Task: estimate the r2SCAN result for the Ta-Ir-Cu-Ni compound TaIrCu3Ni (R3m, No. 160).
Answer: unit cell volume (hexagonal axes) 223.0 Å³ and number of formula units Z 3

Q: What does HSE06 give for CoRhIn2O8 (cobalt rhodium indium oxide) (P-1, No. 2)?
A: The unit cell volume is 133.2 Å³, the number of formula units Z is 1 and the volume per atom is 11.10 Å³.

Task: estimate the EAM (force field) result for the Pt-Ag-Cu compound Pt3Ag2Cu7 (P-4m2, No. 115).
Answer: unit cell volume (Z = 1) 156.0 Å³

Task: estimate the r2SCAN result for Ti3Nb2MoSi2 (titanium niobium molybdenum silicide) (C2, No. 5).
Answer: unit cell volume 249.9 Å³ and number of formula units Z 2